Computed values

Formula  Space group  Theory  Result
K₅TlF₈  I4̄, #82  r2SCAN with spin–orbit coupling  valence-band spin splitting Δv 0.00 meV; conduction band spin-splitting energy 0.00 meV
C18H10F2N2O4  P-1  r2SCAN with spin–orbit coupling  valence-band spin splitting Δv 0.00 meV; valence-band spin-splitting constant 0.00 eV Å; conduction band spin-splitting energy 0.00 meV; spin-splitting strength α in the conduction band 0.00 eV Å